First-principles data

We ran r2SCAN on Lu2Ni12As7 (space group P-6) and found that its G is 51.3 GPa, its elastic modulus is 139 GPa, its Poisson's coefficient ν is 0.36, its ρ_calc is 9.35 g/cc, its bulk modulus is 163 GPa and its elastic anisotropy (universal index) is 0.05.
When orthorhombic CNNaS (space group Pnma, no. 62) is calculated with r2SCAN, the αh is 6.15 and the average LO phonon energy is 32 meV.
When rhombohedral ClH2La (space group R-3m, no. 166) is calculated with r²SCAN+D3(BJ), the calculated energy gap is 2.6 eV.
We ran HSE06 on triclinic Cl8Hg2MnTl (space group P-1, no. 2) and found that its calculated energy gap is 2.3 eV.